r2SCAN+rVV10 gives W(BO₃)₂ (P3̄) a net moment of 0.00 μB/formula unit.
DFT-r2SCAN gives zircon-type YCrO₄ a total spin moment per formula unit of 1.00 μB.
DFT-r2SCAN gives ThS₂ (P6̄2m) a magnetic moment per formula unit of 0.00 μB.
r2SCAN+rVV10 predicts that FeW4(N3)23NF (P1) has a total spin moment of 0.00 μB per formula unit.
r2SCAN+rVV10 gives CoTiO₂(OH)₃ (P1) a magnetic moment of 0.00 μB/formula unit.
DFT-r2SCAN gives Mn₄RuGe₃ (P3̄1m) a magnetic moment of 14.22 μB per formula unit.
DFT-r2SCAN predicts that BaCaTi₂O₆ (Pmm2) has a total spin moment of 0.00 μB/formula unit.
r2SCAN+rVV10 predicts that AlSnTaO6 (P42nm) has a magnetic moment of 0.00 μB per formula unit.
DFT-r2SCAN gives BPO₄ (Pc) a total magnetic moment of 0.00 μB per formula unit.
DFT-r2SCAN gives Pd₄Au (Immm) a net magnetisation per formula unit of 1.29 μB.
DFT-PBEsol predicts that ScBi₂RuO₆ (R3) (remark: another spin order may be lower) has a net magnetic moment of 1.00 μB per formula unit.
DFT-r2SCAN predicts that LaCr2B3 (P-3m1) has a magnetic moment of 0.00 μB per formula unit.
HISS gives Mn2GeI6 (C2/m) (remark: another spin order may be lower) a total spin moment of 10.00 μB/formula unit.
r2SCAN+rVV10 gives Cs₂BiSb (P2₁2₁2₁) a net moment of 0.00 μB/formula unit.
DFT-r2SCAN gives LaCeBi (I4/mmm) a net moment of 1.22 μB/formula unit.
DFT-r2SCAN gives FeNi₆Pd (P4/mmm) a net magnetic moment of 7.51 μB per formula unit.
DFT-r2SCAN predicts that FeCoP2 (P21/c) has a total spin moment of 0.00 μB/formula unit.
HSEsol predicts that Tl₄CdF₆ (R3̄) has a magnetic moment per formula unit of 0.00 μB.
r2SCAN+U gives La16Ni7SnIr8O48 (P-1) (remark: the magnetic order is undecided) a net magnetic moment of 4.0 μB/formula unit.
DFT-r2SCAN gives FeHg₂Al₃Ga₃ (P6̄2m) (remark: another spin order may be lower) a total spin moment of 1.50 μB/formula unit.
DFT-r2SCAN gives CuAu₂SbO₄ (P1) a total spin moment of 0.00 μB/formula unit.
r2SCAN+U predicts that NaMnPd₂O₆ (C2/m) (remark: the magnetic order is undecided) has a total magnetic moment per formula unit of 4.0 μB.
r2SCAN+U predicts that MoPO₄ (Cmcm) has a total magnetic moment of 0.00 μB per formula unit.
r2SCAN+rVV10 predicts that PdTiS₂ (C2/m) (remark: the magnetic order is undecided) has a net magnetic moment of 0.07 μB per formula unit.